At the r²SCAN+rVV10 level, CuNb2Se6 in C2/m shows a layer spacing in the crystal of 6.26 Å and a shortest contact between layers of 3.58 Å.